Q: What does DFT-PBE give for HgGeB₂O₆ (space group I2₁2₁2₁)?
A: The cell volume V (40 atoms) is 1433 Å³.

Q: What does r2SCAN+SOC give for ReIr5 (space group Cmmm)?
A: The unit-cell volume (12 atoms) is 171.2 Å³ and the volume per atom is 14.27 Å³.

Task: estimate the DFT-PBE result for NaLiCo2O4 (space group P2/m).
Answer: volume of the unit cell 72.12 Å³ and number of atoms in the cell 8

Q: What does r2SCAN+U+rVV10 give for NiW₂O₇ (space group P1̄)?
A: The unit cell volume (80 atoms) is 898.4 Å³ and the volume per atom is 11.23 Å³.